Simulation summary

Task: estimate the r2SCAN+rVV10 result for NpCs2Br8 [#12].
Answer: electron band mass 7.50 m₀

Task: estimate the DFT (r2SCAN) result for ZnPtC6N6 [#225].
Answer: shear elastic modulus 12.7 GPa, modulus of elasticity 35.6 GPa, Poisson ratio (ν) 0.40, calculated density 2.34 g cm⁻³, bulk modulus (K) 58.1 GPa and Ranganathan–Ostoja-Starzewski anisotropy index 4.8

Task: estimate the r2SCAN with HSE06 band edges result for a N_i center in WScN3 [#11] (remark: further charges may be stable).
Answer: (+/3+) level relative to the valence band maximum 1.00 eV, (+/3+) level's depth below the conduction band minimum 1.58 eV, (0/+) level relative to the valence band maximum 1.52 eV, (0/+) level's depth below the conduction band minimum 1.07 eV, (−/0) level relative to the valence band maximum 2.28 eV and (−/0) level's depth below the conduction band minimum 0.31 eV

Q: What does DFT (r2SCAN) give for the (010) RuCoSrO5 surface [#14]?
A: The VBM depth below vacuum is 4.66 eV.

Q: What does DFT (r2SCAN) give for Ga2ZnNi4La [#166]?
A: The volume-normalised absorption cross-section of a small spherical particle in water over 400–700 nm is 23 μm²/μm³ and the volume-normalised absorption cross-section of a small spherical particle in water over 700–1350 nm is 4.7 μm²/μm³.

Task: estimate the r2SCAN+rVV10 with HSE06 band edges result for a S_In center in InBiS3 [#62].
Answer: ZPL for capture of a valence-band hole (initial charge state 0) 1.35 eV, relaxation energy E_rel (hole capture, initial charge 0) 0.79 eV, average vibrational quantum for hole capture by a center of charge 0 14 meV, HR factor S, lower limit (h⁺ capture, charge state 0) 54.7, classical barrier for nonradiative hole capture in charge state 0 0.10 eV and vertical emission energy for radiative hole capture by the 0 state 0.56 eV

Task: estimate the r2SCAN+U result for the (120) Ni9CuO10 surface [#2] (top layer O, then CuNi9O8).
Answer: direction-averaged surface stress (tensile positive) 3.6 N/m

Task: estimate the r2SCAN + spin-orbit coupling result for tr6-calcium disilicide (remark: The undoped crystal's own electrons and holes change the coefficient by 10 μV/K or more up to 10²¹ per cm³ at 300 K, up to 10²¹ at 600 K and up to 10²¹ at 900 K, and the second set's often at heavier doping and lower temperature too. Those values, of which some even have their sign reversed, hang on the overlap, and on giving electrons and holes the same relaxation time. r2SCAN can close a real gap. HSE06 gives these bands no gap).
Answer: intrinsic electrical conductivity in the a direction divided by the relaxation time at 300 K 160 ×10¹⁸ per Ω m s, intrinsic electrical conductivity in the a direction divided by the relaxation time at 600 K 160 ×10¹⁸ per Ω m s, intrinsic electrical conductivity in the a direction divided by the relaxation time at 900 K 160 ×10¹⁸ per Ω m s, σ_cc/τ at zero doping and T = 300 K 100 ×10¹⁸ per Ω m s, σ_cc/τ at zero doping and T = 600 K 100 ×10¹⁸ per Ω m s and σ_cc/τ at zero doping and T = 900 K 100 ×10¹⁸ per Ω m s

Task: estimate the DFT (r2SCAN) result for Cu2CdTiS4 [I-42m] (-1% uniaxial strain along [100]).
Answer: lowest Γ-point phonon frequency excluding acoustic modes (imaginary reported as negative) 61.39 cm-1

Task: estimate the HSE06 + spin-orbit coupling result for conduction electrons in SrB2S4 [#148].
Answer: Seebeck coefficient at 900 K and a carrier concentration of 1e+18 cm⁻³ -769 uV/K, Seebeck coefficient at 900 K and a carrier concentration of 1e+19 cm⁻³ -571 uV/K, Seebeck coefficient at 900 K and a carrier concentration of 1e+20 cm⁻³ -373 uV/K and Seebeck coefficient at 900 K and a carrier concentration of 1e+21 cm⁻³ -174 uV/K

Q: What does DFT (r2SCAN) give for Al2Ni3Mn [#164]?
A: The calculated density is 6.64 g cm⁻³.

Task: estimate the r2SCAN+rVV10 result for Rb4P21I [#63].
Answer: electron band mass 1.00 m₀